DFT results

Q: What does r2SCAN give for BaCaGa4 (#44)?
A: The mean Bader charge (Ba) is 1.10 e, the mean Bader charge (Ca) is 1.34 e and the mean Bader charge (Ga) is -0.61 e.